Simulation summary

When Sn3CoFe2 in Cmmm is calculated with DFT (r2SCAN), the elastic constant (C11) is 174 GPa, the elastic constant (C12) is 83.6 GPa, the elastic constant (C13) is 36.1 GPa, the elastic constant (C22) is 181 GPa, the elastic constant (C23) is 38.3 GPa and the elastic constant (C33) is 173 GPa. When C8H11NO3S2 in P-1 is calculated with r²SCAN+rVV10, the elastic constant (C24) is -4.3 GPa, the elastic constant (C25) is -0.1 GPa, the elastic constant (C26) is -0.2 GPa, the elastic constant (C34) is 0.9 GPa, the elastic constant (C35) is -1.0 GPa and the elastic constant (C36) is -0.4 GPa. When GaHf4C2As in P-6m2 is calculated with DFT (r2SCAN), the elastic constant (C11) is 293 GPa, the elastic constant (C12) is 82.3 GPa, the elastic constant (C13) is 105 GPa, the elastic constant (C33) is 278 GPa and the elastic constant (C44) is 121 GPa. When Pt3PdCo in C2/m is calculated with DFT (r2SCAN), the elastic constant (C11) is 299 GPa, the elastic constant (C12) is 173 GPa, the elastic constant (C13) is 198 GPa, the elastic constant (C22) is 389 GPa, the elastic constant (C23) is 146 GPa and the elastic constant (C33) is 334 GPa. When ZnHg2S3 in Cmc21 is calculated with DFT (r2SCAN), the elastic constant (C44) is 17.1 GPa, the elastic constant (C55) is 16.6 GPa and the elastic constant (C66) is 18.9 GPa. We ran r²SCAN+U on MnAgO3 in Cmmm (remark: elastically unstable) and found that its elastic constant (C11) is 278 GPa, its elastic constant (C12) is 142 GPa, its elastic constant (C13) is 85.6 GPa, its elastic constant (C22) is 282 GPa, its elastic constant (C23) is 95.2 GPa and its elastic constant (C33) is 293 GPa. We ran DFT (r2SCAN) on AuRhMg4La2 in Amm2 and found that its elastic constant (C44) is 20.9 GPa, its elastic constant (C55) is 30.7 GPa and its elastic constant (C66) is 44.2 GPa. When SrLa3Ag4 in P4/mmm is calculated with DFT (r2SCAN), the elastic constant (C11) is 75.4 GPa, the elastic constant (C12) is 32.3 GPa, the elastic constant (C13) is 37.6 GPa, the elastic constant (C33) is 72.5 GPa, the elastic constant (C44) is 21.4 GPa and the elastic constant (C66) is 14.4 GPa.